First-principles data

rhombohedral Ag4MgSrZn2 in R-3m was studied in r²SCAN, where its width of hyperbolic range equals 0.00 eV and its mean interband ε2 from 800 to 2500 nm equals 25.
Within r²SCAN, tetragonal Ga3PtSc4 in P4/mmm is found to have a width of hyperbolic range of 0.00 eV and a mean interband ε2 from 800 to 2500 nm of 37.
Within r²SCAN, rhombohedral Au2In2Pd in R-3m is found to have a width of hyperbolic range of 0.00 eV and a mean interband ε2 from 800 to 2500 nm of 11.
hexagonal PdTmZn in P-62m was studied in r²SCAN, where its width of hyperbolic range equals 0.00 eV and its mean interband ε2 from 800 to 2500 nm equals 51.
Sc4Mg3Cu in P4/mmm was studied in r²SCAN, where its width of hyperbolic range equals 0.00 eV and its mean interband ε2 from 800 to 2500 nm equals 35.
Within r²SCAN, monoclinic La2RuZn2 in C2/m is found to have a width of hyperbolic range of 0.00 eV and a mean interband ε2 from 800 to 2500 nm of 42.
Within r²SCAN, tetragonal Al2CuLaNi in P4/nmm is found to have a width of hyperbolic range of 0.00 eV and a mean interband ε2 from 800 to 2500 nm of 37.
Pt2PdGe in Fmmm was studied in r²SCAN, where its width of hyperbolic range equals 0.00 eV and its mean interband ε2 from 800 to 2500 nm equals 40.
orthorhombic BaRh5Sb3 in Cmcm was studied in r²SCAN, where its width of hyperbolic range equals 0.00 eV and its mean interband ε2 from 800 to 2500 nm equals 36.
monoclinic AuCoZr3 in C2/m was studied in r²SCAN, where its width of hyperbolic range equals 0.00 eV and its mean interband ε2 from 800 to 2500 nm equals 50.
Within r²SCAN, tetragonal Ca3In12Sn in P4/mmm is found to have a width of hyperbolic range of 0.00 eV and a mean interband ε2 from 800 to 2500 nm of 87.
hexagonal CaGa2Ir3 in P6/mmm was studied in r²SCAN, where its width of hyperbolic range equals 0.00 eV and its mean interband ε2 from 800 to 2500 nm equals 42.
tetragonal Ba2CaIn3Sn4 in P-4m2 was studied in r²SCAN, where its width of hyperbolic range equals 0.00 eV and its mean interband ε2 from 800 to 2500 nm equals 26.
Within r²SCAN, orthorhombic AlIr3Sc2 in Cmmm is found to have a width of hyperbolic range of 0.00 eV and a mean interband ε2 from 800 to 2500 nm of 54.
Within r²SCAN, Ca2Pt4Al3Ge in P-4m2 is found to have a width of hyperbolic range of 0.00 eV and a mean interband ε2 from 800 to 2500 nm of 42.
Within r²SCAN, hexagonal B2CeRh3 in P6/mmm is found to have a width of hyperbolic range of 0.00 eV and a mean interband ε2 from 800 to 2500 nm of 32.
Within r²SCAN, hexagonal GaMg3 in P63/mmc is found to have a width of hyperbolic range of 0.00 eV and a mean interband ε2 from 800 to 2500 nm of 56.
Within r²SCAN, monoclinic KPb2Pt2 in C2/m is found to have a width of hyperbolic range of 0.00 eV and a mean interband ε2 from 800 to 2500 nm of 31.
Within r²SCAN, orthorhombic Ce2Si7 in Cmmm is found to have a width of hyperbolic range of 0.00 eV and a mean interband ε2 from 800 to 2500 nm of 62.
hexagonal AsNi2S2 in P63/mmc was studied in r2SCAN+rVV10, where its width of hyperbolic range equals 0.00 eV and its mean interband ε2 from 800 to 2500 nm equals 32.
Within r²SCAN, Mg3In2 in R-3m is found to have a width of hyperbolic range of 0.00 eV and a mean interband ε2 from 800 to 2500 nm of 40.
trigonal Ag4In2Mg3Zn2 in P-3m1 was studied in r²SCAN, where its width of hyperbolic range equals 0.00 eV and its mean interband ε2 from 800 to 2500 nm equals 41.
Within r²SCAN, La2RhAgAu in P21/m is found to have a width of hyperbolic range of 0.00 eV and a mean interband ε2 from 800 to 2500 nm of 35.
Within r²SCAN, tetragonal Cu2FeRh in I-4m2 is found to have a width of hyperbolic range of 0.00 eV and a mean interband ε2 from 800 to 2500 nm of 30.
Within r²SCAN, tetragonal Fe3Ni4V in I4/mmm is found to have a width of hyperbolic range of 0.00 eV and a mean interband ε2 from 800 to 2500 nm of 36.
Sr2NiPt3Si4 in P-4m2 was studied in r²SCAN, where its width of hyperbolic range equals 0.00 eV and its mean interband ε2 from 800 to 2500 nm equals 39.
Within r²SCAN, hexagonal Si3Ti3V2 in P63/mcm is found to have a width of hyperbolic range of 0.00 eV and a mean interband ε2 from 800 to 2500 nm of 36.
Within r²SCAN, orthorhombic AgPdSr in Cmcm is found to have a width of hyperbolic range of 0.00 eV and a mean interband ε2 from 800 to 2500 nm of 20.
orthorhombic Ga4IrPdSr2 in Amm2 was studied in r²SCAN, where its width of hyperbolic range equals 0.00 eV and its mean interband ε2 from 800 to 2500 nm equals 34.
Within r2SCAN+rVV10, tetragonal Ag2Cl7CsK2 in I4/mmm is found to have a width of hyperbolic range of 0.32 eV and a mean interband ε2 from 800 to 2500 nm of 6.8.
Within r²SCAN, Pt7Zn3 in C2/m is found to have a width of hyperbolic range of 0.00 eV and a mean interband ε2 from 800 to 2500 nm of 57.
Within r²SCAN, tetragonal BiO2Pr2 in I4/mmm is found to have a width of hyperbolic range of 1.75 eV and a mean interband ε2 from 800 to 2500 nm of 1.0.